Simulation summary

According to GGA-PBEsol, hexagonal Ti4C2GeCd in P-6m2 has a cell volume of 110.2 Å³ and a number of atoms in the cell of 8. At the r²SCAN level, trigonal Ba3In2NpO9 in P-3m1 shows a cell volume V (Z = 1) of 230.2 Å³ and a volume per atom of 15.35 Å³. At the r²SCAN level, K2NpIr3O12 in R-3m shows a volume of the conventional unit cell (hexagonal axes, 54 atoms) of 812.7 Å³ and a volume per atom of 15.05 Å³. According to PBE+D3(BJ), hexagonal LiGa2 in P6/mmm has a unit-cell volume (3 atoms) of 48.77 Å³. At the GGA-PBEsol level, cubic TiCl2 in Fm-3m shows a unit cell volume (12 atoms) of 228.7 Å³ and a volume per atom of 19.06 Å³. At the GGA-PBEsol level, monoclinic MgZnO2 in Cm shows a unit cell volume (16 atoms) of 189.2 Å³. According to GGA-PBEsol, MgLu2N in P63/mmc has a unit cell volume (8 atoms) of 156.7 Å³. According to PET-OMat-S (machine-learned potential), hexagonal ZrWN2 in P-6m2 has a cell volume V (Z = 1) of 51.41 Å³. At the mBEEF level, RuNi in P4/nmm shows a conventional cell volume (4 atoms) of 47.62 Å³. At the GGA-PBEsol level, orthorhombic Hf2ZrWSi4 in Pmm2 shows a unit-cell volume (8 atoms) of 133.4 Å³ and a volume per atom of 16.68 Å³. At the r²SCAN level, monoclinic Ca2FeIrO6 in P2_1/c shows a volume of the conventional unit cell of 226.2 Å³ and a number of atoms in the cell of 20. At the MACE-MPA-0 (machine-learned potential) level, rhombohedral TiTaV2O6 in R3 shows a unit cell volume (hexagonal axes) of 338.9 Å³, a number of formula units Z of 3 and a volume per atom of 11.30 Å³.